Crystal; Space group; Case; Method; Remark; Result
F7 Li1 O3 V3; P1; -; r²SCAN+U; -; "electrons per atom (filled shells, V 3d) 2.9; band centre from the valence band top (filled shells, V 3d) -3.89 eV; electrons per atom (filled shells, O 2p) 4.7; band centre from the valence band top (filled shells, O 2p) -3.97 eV; electrons per atom (filled shells, F 2p) 5.6; band centre from the valence band top (filled shells, F 2p) -4.86 eV"
S3 Sb1 Sr1; Pnma; -; r2SCAN meta-GGA; -; "colour CIELAB (L*) 59; colour CIELAB (a*) 5; colour CIELAB (b*) 0.00; colour CIELAB (C*) 5"
Sc2AuAlC; P4/mmm; -; r2SCAN meta-GGA; -; "field gradient Vzz (Sc) -8.87 ×10²¹ V/m²; field gradient's asymmetry (Sc) 0.06; quadrupole coupling size (Sc) 47.2 MHz; highest NQR line (Sc) 10.1 MHz; field gradient Vzz (Al) -5.73 ×10²¹ V/m²; field gradient's asymmetry (Al) 0.00"
CaNiPt3B; Cmmm; -; r2SCAN meta-GGA; -; magnetic moment 0.0 μB per atom
plutonium sulfide (PuS3); P21/m; -; r²SCAN+rVV10; -; formation energy -1.4 eV per atom
α-P3N5; C2/c; (110)-oriented surface, terminated by a half layer of P2N4 over P, from the bulk band edges; r2SCAN meta-GGA; -; surface ionization energy 6.3 eV
Mg4NiPdAl2; P-6m2; 3 + 3 superlattice; r²SCAN-L; doubtful: the k-mesh, or the interpolation on it, may be too coarse; density of states within about 0.4 eV of the Fermi level 0.337 states/eV per atom
scandium iron rhodium germanide (Sc3Fe2RhGe3); Amm2; -; HSE06 hybrid DFT; -; theoretical band gap 0.0 eV